formula	symmetry	system	theory	remark	result	experiment
rhombohedral Mg3Al2Se6	#166	-	r2SCAN+rVV10	-	density 4.01 g/cm³; energy above competing phases 14 meV/atom; cohesive energy 3.90 eV/atom	-
non-crystalline B0.57La0.31Al0.12Ox	-	-	r2SCAN+rVV10	a learned potential made the glass	density 4.030 g/cm³; Young's modulus 66.753 GPa; mean coordination of the cations 4.746; mean bond length 2.031 Å; formation energy -3.072 eV/atom	-
AcAl2	Fd-3m	-	r²SCAN	-	density 6.39 g/cm³; energy above competing phases 70 meV/atom; cohesive energy 3.97 eV/atom; states at Fermi level 0.54 per eV per atom	-
non-crystalline S0.57Sb0.43	-	-	r2SCAN+rVV10	a learned potential made the glass	density 4.19 g/cm³	-
rhombohedral LiAg2SbCl6	#146	-	r²SCAN	-	density 3.889 g/cm³; mean distance to the nearest neighbour 2.596 Å; lattice constant a 6.791 Å; lattice constant c 17.87 Å; mean distance from the Sb site to its 6 nearest neighbours 2.666 Å	-
rhombohedral ditin trioxide	#148	-	r2SCAN+rVV10	-	density 5.64 g/cm³; energy above competing phases 85 meV/atom; cohesive energy 4.77 eV/atom	-
orthorhombic Hf5TaAs3	#58	-	r²SCAN	-	density 12.55 g/cm³; cohesive energy 6.23 eV/atom; states at Fermi level 0.479 per eV per atom	-
cubic elemental antimony	#221	no spin	r2SCAN+rVV10	-	density 6.97 g/cm³; cohesive energy 2.75 eV/atom; states at Fermi level 0.461 per eV per atom	Sb (R-3m): cohesive energy 63 kcal/mol (sublimation enthalpy at 298 K); Sb (rhombohedral, R-3m): density 6.7 g/cm³ (293 K)
In2(CN2)3	C2/m	-	r²SCAN	-	density 3.76 g/cm³; cohesive energy 5.15 eV/atom	-
rhombohedral tungsten hemicarbide	#166	-	r²SCAN	-	density 17.00 g/cm³; mean distance to the nearest neighbour 2.127 Å; lattice constant a 2.954 Å; lattice constant c 14.72 Å; mean distance from the W site to its 3 nearest neighbours 2.127 Å	W2C (β): density 17.34 g/cm³ (X-ray density)
MnV3Se8	P63mc	-	r²SCAN	-	density 5.43 g/cm³	-
tetragonal Mg2CuGaSe4	#121	-	r²SCAN	-	density 4.308 g/cm³; mean distance to the nearest neighbour 2.465 Å; lattice constant a 5.777 Å; lattice constant c 11.50 Å; mean distance from the Se site to its 4 nearest neighbours 2.499 Å	-
non-crystalline Bi0.5Ta0.5O2	-	-	r2SCAN+rVV10	a learned potential made the glass	density 8.19 g/cm³	-
Ge2WO7	C2	-	r2SCAN+rVV10	-	density 5.65 g/cm³; energy above competing phases 121 meV/atom; cohesive energy 5.60 eV/atom	-
Co2Hf2NbN5	P63/mmc	-	r²SCAN	-	density 9.24 g/cm³; energy above competing phases 160 meV/atom; cohesive energy 6.26 eV/atom	-
Y2PtSe5	P-1	-	r2SCAN+rVV10	-	density 6.93 g/cm³; energy above competing phases 168 meV/atom; cohesive energy 4.91 eV/atom	-
monoclinic Li4Ni3Ti3Sb2O16	#12	-	r2SCAN+U	-	density 4.64 g/cm³; energy above competing phases 16 meV/atom	-
Ca2HfZrS6	P21/c	-	r²SCAN	-	density 4.08 g/cm³; energy above competing phases 29 meV/atom; cohesive energy 5.43 eV/atom	-
rhombohedral NdPaC2	#166	-	HSE06	-	density 9.35 g/cm³	-
orthorhombic tungstia	#38	-	r²SCAN	-	density 6.89 g/cm³; energy above competing phases 12 meV/atom; cohesive energy 6.42 eV/atom	WO3 (P21/c): density 7.29 g/cm³ (298 K), cohesive energy 2439.8 kJ/mol (standard enthalpy of atomisation at 298 K)
monoclinic Fe2In2S5	#13	-	r2SCAN+rVV10	-	density 4.37 g/cm³; energy above competing phases 100 meV/atom; cohesive energy 3.96 eV/atom	-
Sr2Ag2ZrS5	C2/m	-	r²SCAN	-	density 4.73 g/cm³; energy above competing phases 13 meV/atom; cohesive energy 4.54 eV/atom	-
CuScTe2	P-3m1	no spin	r2SCAN+rVV10	-	density 6.46 g/cm³; cohesive energy 4.19 eV/atom	-
non-crystalline Hf0.52Lu0.48O1.76	-	-	r2SCAN+rVV10	a learned potential made the glass	density 9.336 g/cm³; Young's modulus 140.149 GPa; mean coordination of the cations 6.277; mean bond length 2.169 Å; formation energy -3.759 eV/atom	-